Ag (111) on top of olivine-structured Mg2SiO4 (100) by r2SCAN+rVV10 with HSE06 band edges → electron barrier 3.69 eV
body-centered cubic W (100) contact on palmierite-type Ba3V2O8 (01-12) by r2SCAN+rVV10 with HSE06 band edges (remark: this method failed a lab check: a barrier's change between two metals on one substrate) → electron barrier 0.776 eV, hole barrier 4.57 eV
Cu (001) on top of SiC (10−10) (4H type) by r2SCAN+rVV10 with HSE06 band edges → electron barrier 1.76 eV [experiment: Cu on SiC (6H): Schottky barrier for electrons 1.26 eV ((0001) face, laterally homogeneous, image-force corrected, I/V)]
interfacial gallium impurity on silicon lattice sites, ScSi(010) on Si(001), sheet concentration of 1.69×10¹⁴ atoms/cm² by HSE06 (remark: the Fermi level reaches a band edge; a lone dopant may differ; an idealized interface; the same calculation in r2SCAN failed its lab check) → electron barrier 0.07 eV, hole barrier 1.08 eV
VTe2/single-layer antimonene contact by r2SCAN+rVV10 with HSE06 band edges (remark: this method failed a lab check: a barrier's change between two contacts, against spectra) → electron barrier 1.24 eV, hole barrier 0.231 eV
orthorhombic PdGe (011) contact on trigonal GeO2 (10-10) by r2SCAN+rVV10 with HSE06 band edges (remark: this method failed a lab check: a barrier's change between two metals on one substrate) → electron barrier 2.25 eV, hole barrier 3.18 eV
C15 PrPt2 (110) contact on β-Li3Sb (110), lattice match 3 by r2SCAN+rVV10 with HSE06 band edges (remark: this method failed a lab check: a barrier's change between two metals on one substrate; 4f levels left out) → electron barrier 0.768 eV, hole barrier 0.260 eV
Fm-3m YB12(100) on Fd-3m C(100) by r2SCAN+rVV10 with HSE06 band edges (remark: this method failed a lab check: a barrier's change between two metals on one substrate) → electron barrier 4.44 eV, hole barrier 0.866 eV
P-3m1 Ag2F(10-10) on R-3c Al2O3(11-23) by r2SCAN+rVV10 with HSE06 band edges (remark: this method failed a lab check: a barrier's change between two metals on one substrate) → electron barrier 5.64 eV, hole barrier 2.55 eV
Hf2Au/InAlAs2 (001) interface by r2SCAN with HSE06 band edges (remark: this method failed its lab check) → electron barrier 0.31 eV, hole barrier 1.05 eV
Sb (0001) on top of orthorhombic perovskite-structured LaScO3 (100) by r2SCAN+rVV10 with HSE06 band edges → electron barrier 3.30 eV
orthorhombic Pt2Ge3 (100) contact on orthorhombic ScAlN2 (100) [wurtzite (11-20)] by r2SCAN+rVV10 with HSE06 band edges (remark: this method failed a lab check: a barrier's change between two metals on one substrate) → electron barrier 2.78 eV, hole barrier 1.43 eV
Ta5Si3/Si (111) interface, with segregated Er by r2SCAN with HSE06 band edges (remark: this method failed its lab check; 4f levels left out) → electron barrier 0.16 eV, hole barrier 0.96 eV
V3Si/GaAs (001) interface by r2SCAN with HSE06 band edges (remark: this method failed a lab check: a barrier's change between two contacts on one III–V crystal; this method failed a lab check: a barrier's change between two nitrides or other such compounds on Si or Ge) → electron barrier 0.672 eV, hole barrier 0.553 eV
Fm-3m Cu(111) on C2/c LaNbO4(010) by r2SCAN+rVV10 with HSE06 band edges (remark: this method failed a lab check: a barrier's change between two metals on one substrate) → electron barrier 0.989 eV, hole barrier 4.27 eV
Ti2AlC/InGaAs2 (110) interface by r2SCAN with HSE06 band edges (remark: this method failed a lab check: a barrier's change between two contacts on one III–V crystal; this method failed a lab check: a barrier's change between two nitrides or other such compounds on Si or Ge) → electron barrier -0.13 eV, hole barrier 0.65 eV